First-principles data

r2SCAN meta-GGA run on TaRu2 (space group Cmmm) finished: states at the Fermi level = 0.95 per eV per atom
r2SCAN+U run on KLiMnO2 (space group C2/m) finished: hole mass (along b) = 4.4 m_e, hole mass (at 2° from [10−1]) = 11 m_e, hole mass (at 21° from [101]) = 44 m_e